{"compound": "Lu2Zn17", "space_group": "No. 166", "method": "DFT-r2SCAN", "states at the Fermi level per eV per atom of its element (Lu 5d)": 0.67, "states at the Fermi level per eV per atom of its element (Lu 4f)": 0.001, "states at the Fermi level per eV per atom of its element (Zn 3d)": 0.006}
{"compound": "Sb2OS2", "space_group": "P4/nmm", "method": "r²SCAN+rVV10", "energy above hull [meV/atom]": 69, "cohesive energy [eV/atom]": 3.55, "density [g/cm³]": 5.40, "formation energy with spin-orbit coupling [eV/atom]": -0.618, "measured": "Sb2OS2 (kermesite, P-1): density = 4.5 g/cm³"}
{"compound": "Sr2Ca5Sn3N2", "space_group": "No. 65", "method": "DFT-r2SCAN", "field gradient Vzz (Sr) [×10²¹ V/m²]": -16.3, "field gradient's asymmetry (Sr)": 0.16, "quadrupole coupling size (Sr) [MHz]": 120, "highest NQR line (Sr) [MHz]": 20.0, "field gradient Vzz (N) [×10²¹ V/m²]": 0.42, "field gradient's asymmetry (N)": 0.65}
{"compound": "Y5BS4", "space_group": "No. 87", "method": "DFT-r2SCAN", "permittivity at 633 nm (ε1)": -0.58, "permittivity at 633 nm (ε2)": 7.3}
{"compound": "Sn2Bi", "space_group": "No. 69", "method": "r²SCAN+rVV10", "mean Bader basin volume (Sn) [Å³]": 27.9, "mean Bader basin volume (Bi) [Å³]": 32.6}
{"compound": "B-tantalum(V) oxide", "system": "point defect Ti_i", "method": "DFT-HSE06", "remark": "further charges may be stable", "transition level above valence band (+1/0) [eV]": 4.31, "transition level below conduction band (+1/0) [eV]": 0.39}
{"compound": "CaMo6S8", "space_group": "No. 148", "method": "DFT-r2SCAN", "colour CIELAB (L*)": 73, "colour CIELAB (a*)": -3, "colour CIELAB (b*)": 7, "colour CIELAB (C*)": 8}
{"compound": "Ti6Fe5Ni", "space_group": "No. 65", "method": "DFT-r2SCAN", "states at the Fermi level per eV per atom of its element (Ti 3d)": 0.36, "states at the Fermi level per eV per atom of its element (Fe 3d)": 0.44, "states at the Fermi level per eV per atom of its element (Ni 3d)": 0.30}
{"compound": "BeGeP2", "space_group": "I-42d", "method": "DFT-r2SCAN", "vibrational free energy (50 K) [meV/atom]": 63, "vibrational free energy (100 K) [meV/atom]": 62, "vibrational free energy (200 K) [meV/atom]": 53, "vibrational free energy (298 K) [meV/atom]": 37, "vibrational free energy (600 K) [meV/atom]": -49, "vibrational free energy (1000 K) [meV/atom]": -220}
{"compound": "YPt4Ag", "space_group": "No. 216", "method": "DFT-r2SCAN", "interband ε2 (0.5 eV)": 44, "interband ε2 (0.75 eV)": 41, "interband ε2 (1 eV)": 43, "interband ε2 (1.25 eV)": 38, "interband ε2 (1.5 eV)": 29, "interband ε2 (2 eV)": 19}
{"compound": "Ba2GeSb4S10", "space_group": "No. 135", "system": "point defect Sn_Sb, site 8h at 0.13 0.41 0, in the growth that favours it most", "method": "r²SCAN+rVV10 with HSE06 band edges", "remark": "further charges may be stable", "formation energy with Fermi level in mid gap [eV]": 0.31}
{"compound": "Sc5N4", "space_group": "No. 166", "method": "DFT-r2SCAN", "electrons per atom (filled shells, Sc 3d)": 1.5, "band centre from the Fermi level (filled shells, Sc 3d) [eV]": -3.46, "electrons per atom (filled shells, N 2p)": 4.2, "band centre from the Fermi level (filled shells, N 2p) [eV]": -4.17}
{"compound": "Zr3AgC", "space_group": "Cmcm", "method": "DFT-r2SCAN", "states at the Fermi level per eV per atom of its element (Zr 4d)": 0.81, "states at the Fermi level per eV per atom of its element (Ag 4d)": 0.082, "states at the Fermi level per eV per atom of its element (C 2p)": 0.082}
{"compound": "film of tetragonal SnO(001) on tetragonal Cu2S(101)", "method": "r²SCAN+rVV10 with HSE06 band edges", "valence offset (film less substrate) [eV]": 0.0736, "conduction offset (film less substrate) [eV]": -1.00}
{"compound": "TbAl2Ge2", "space_group": "P-3m1", "method": "isotropic Eliashberg theory in r²SCAN", "superconducting temperature by isotropic Eliashberg theory [K]": 0.0}
{"compound": "PtSeS", "space_group": "No. 156", "system": "at 300 K", "method": "r²SCAN+rVV10", "lattice thermal conductivity (a) [W/(m K)]": 82, "lattice thermal conductivity (b) [W/(m K)]": 82, "lattice thermal conductivity (c) [W/(m K)]": 4.0}
{"compound": "C4H6N6O3", "space_group": "No. 15", "system": "+1.2% biaxial strain in the (001) plane", "method": "HSE06+D3", "longest distance from O to its first shell of neighbours [Å]": 1.352}
{"compound": "Sr3ZnON2", "space_group": "No. 123", "method": "r²SCAN shifted to the HSE06 gap", "refractive index at 589 nm (across c)": 2.22, "refractive index at 589 nm (along c)": 2.95}
{"compound": "Sc4InSiC2", "space_group": "No. 187", "method": "DFT-r2SCAN", "plasma frequency [eV]": 4.36, "rms Fermi velocity [×10⁵ m/s]": 6.11, "resistivity times mean free path [×10⁻¹⁶ Ω m²]": 20.7, "lowest plasma frequency [eV]": 0.28, "highest plasma frequency [eV]": 5.33, "resistivity times mean free path along best axis [×10⁻¹⁶ Ω m²]": 13.8}
{"compound": "Sr2HgSn", "space_group": "No. 225", "system": "temperature: 600, bands: hse06, carriers: electrons, doping: 19", "method": "perturbation theory (r²SCAN)", "electronic permittivity, as AMSET was given it": 47.2}
{"compound": "B2 nickel titanium", "space_group": "No. 221", "method": "DFT-r2SCAN", "magnetic moment [μB/atom]": 0.00}
{"compound": "Cu2TiF8", "space_group": "C2/m", "method": "DFT-HSE06", "sizes of the largest moments within atomic spheres (Cu) [μB]": 0.82}
{"compound": "amorphous Hf0.47Si0.31Zr0.22O1.15N0.57", "method": "r²SCAN+rVV10", "remark": "a learned potential made the glass", "harmonic heat capacity (100 K) [J/(g K)]": 0.133, "harmonic heat capacity (150 K) [J/(g K)]": 0.203, "harmonic heat capacity (200 K) [J/(g K)]": 0.261, "harmonic heat capacity (250 K) [J/(g K)]": 0.306, "harmonic heat capacity (300 K) [J/(g K)]": 0.341, "harmonic heat capacity (400 K) [J/(g K)]": 0.389}
{"compound": "Fr4Pd(PO4)2", "space_group": "No. 2", "method": "r²SCAN shifted to the HSE06 gap", "onset of direct absorption at 1 per μm [eV]": 4.72, "calculated onset above band gap [eV]": 0.77, "onset of direct absorption at 10 per μm [eV]": 5.52, "direct absorption at 589 nm [per μm]": 0.00, "efficiency of an ideal solar cell 0.5 μm thick by direct absorption [%]": 0.0}
{"compound": "tetragonal lead titanium oxide", "system": "point defect Si_Pb, 1 in 8", "method": "DFT-HSE06", "calculated gap between filled and empty levels [eV]": 1.668}
{"compound": "AgBi2S3Cl", "space_group": "No. 11", "method": "DFT-r2SCAN", "rms displacement at 298 K (Ag, a) [Å]": 0.186, "rms displacement at 298 K (Ag, b) [Å]": 0.189, "rms displacement at 298 K (Ag, c) [Å]": 0.184, "rms displacement at 298 K (Bi, a) [Å]": 0.138, "rms displacement at 298 K (Bi, b) [Å]": 0.118, "rms displacement at 298 K (Bi, c) [Å]": 0.130}
{"compound": "BaNiZn11", "space_group": "C2/m", "method": "DFT-r2SCAN", "permittivity at 633 nm (ε1)": -11, "permittivity at 633 nm (ε2)": 29}
{"compound": "Mg3ZnIn8S16", "space_group": "P2/m", "method": "DD-RSH-CAM with spin-orbit coupling", "calculated band gap [eV]": 2.33}
{"compound": "Cs2AgCuCl6", "space_group": "No. 139", "method": "PBEsol+DMFT", "largest lasting moment of a d shell in the paramagnet [μB]": 0.008, "largest instantaneous moment of a d shell [μB]": 0.312, "mass enhancement of the quasiparticles": 1.001}
{"compound": "Nb2Pd", "space_group": "No. 140", "system": "-0.8% biaxial strain in the (001) plane", "method": "MACE-MPA-0 (machine-learned potential)", "remark": "without LO-TO splitting", "highest zone-center phonon [cm-1]": 254}
{"compound": "FeRhPdMn", "space_group": "No. 119", "method": "DFT-r2SCAN", "remark": "doubtful: it relaxed to a cell whose proportions differ from the given one's by over 8%", "magnetic moment [μB/atom]": 0.10}
{"compound": "La11Y5O24", "space_group": "No. 5", "method": "DFT-r2SCAN", "hole mass (at 17° from the normal to the bc plane) [m_e]": 1.9, "hole mass (along b) [m_e]": 2.4, "hole mass (at 17° from c) [m_e]": 2.7}